Compound  Symmetry  Functional  Largest equal-time local moment ⟨m_z²⟩^(1/2) from dynamical mean-field theory (DMFT) [Bohr magnetons]  Maximum persistent local magnetic moment along one axis in the paramagnetic state (DMFT) [Bohr magnetons]
CaVTeO6  P-31c  r²SCAN+DMFT at 600 K, paramagnetic  1.51  0.97